Simulation summary

According to a dielectric-dependent hybrid with spin–orbit coupling, the β-Al0.75In0.5Ga0.75O3–β-Al0.25In0.5Ga1.25O3 heterointerface, coherently strained to (010)-oriented β-Al0.75In0.5Ga0.75O3 (remark: this method failed a lab check: barrier for holes) has a valence-band edge of β-Al0.75In0.5Ga0.75O3 above that of β-Al0.25In0.5Ga1.25O3 of -0.110 eV. According to HSE06 with spin–orbit coupling, the Zn0.875Mg0.125O–Zn0.625Mg0.375O heterointerface, coherently strained to (0001)-oriented Zn0.625Mg0.375O (remark: this method failed a lab check: barrier for holes) has a valence-band edge of Zn0.875Mg0.125O above that of Zn0.625Mg0.375O of 0.235 eV.